According to r2SCAN+rVV10, AuInZrTe3 in P21/m has an elastic constant C11 of 43.7 GPa, an elastic constant C12 of 19.8 GPa, an elastic constant C13 of 33.3 GPa, an elastic constant C22 of 72.2 GPa, an elastic constant C23 of 23.1 GPa and an elastic constant C33 of 54.0 GPa.

At the r2SCAN, against HSE06's band edges level, Sc at an interstitial site (Sc_{i}) in HfTiO4 in P-1, no. 2 shows a trap depth of the deepest defect level, relative to the nearest band edge of 1.41 eV.

At the HSEsol level, a (11-20)-oriented surface of Ru2CoCu in P-6m2, no. 187 (7.8 Å film) shows a magnetization M of 1.2 μ_B/atom.

At the r2SCAN+rVV10 level, AgMgBr4 in P-1 shows an in-plane effective electron mass m*_e,∥ of 1.4 m_0, a density of states effective mass for electrons of 3.7 m_0, an electron effective density of states (Nc) at 300 K of 1.8e+20 cm^-3, an energy separation to the next conduction band of the same spin of 0.01 eV, a hole effective mass of 4.0 m_0 and an intralayer hole effective mass of 4.8 m_0.

At the r2SCAN level, Zr3Cu in Cmcm, no. 63 shows a CIELAB lightness L* of 81, a CIE 1976 a* coordinate of 1, a CIELAB b* of 1 and a C* (CIELAB color) of 1.

According to r2SCAN+DMFT at 600 K with a fixed double counting, Zr2CrSi2 in P4/mbm, no. 127 (double counting: fixed, bands: r2scan, kelvin: 600) has a magnetic-ion character at the poorer band edge in DMFT, set to 0 if gapless or if a wide band determines the gap of 0.00 %.

According to r2SCAN, amorphous Ta-Zr-Hf-O (cation ratio Ta:Zr:Hf = 76:13:11) (remark: a learned potential made the glass) has a dielectric constant κ (static) of 18.135.

At the r2SCAN level, ZrPN3 in C2/c, no. 15 shows a bulk-to-shear modulus ratio of 1.80, a longitudinal speed of sound of 8.41 km/s, a shear wave velocity of 4.75 km/s, a Debye sound velocity v_D of 5.28 km/s, a Debye temperature of 706 K and a κ_L,min of 2.0 W/(m K).

At the r2SCAN level, ZnBeSe2 in Pmc21, no. 26 (remark: without LO-TO splitting) shows a highest phonon wavenumber at q = 0 (without LO–TO splitting) of 518 cm⁻¹.

At the r2SCAN level, Sc2ZrRh5Si2 in P4/mbm shows a density of states at the Fermi level of 0.33 per eV per atom.

According to r2SCAN+rVV10 with HSE06 band edges, interstitial Cd (Cd_{i}) in cubic CdTe (remark: further charges may be stable) has a number of unpaired electrons per defect of charge +2 of 0.00, a number of unpaired electrons per defect of charge +1 of 1 and a number of unpaired electrons per defect of charge 0 of 0.00.

According to r2SCAN+U and HSE06, SrMn(SeO4)2 in R-3, no. 148 has a static ε_r of 12.